formula, space group, theory, result
LiGe₂P₃, No. 44, HSE06+D3, calculated smallest valence-to-conduction band separation at the same k-point 1.06 eV; mass density 3.50 g/cm3
TlAsO₄, No. 88, r2SCANh, calculated smallest valence-to-conduction band separation at the same k-point 1.77 eV; mass density 8.20 g/cm3; energy above the convex hull of competing phases -20 meV atom⁻¹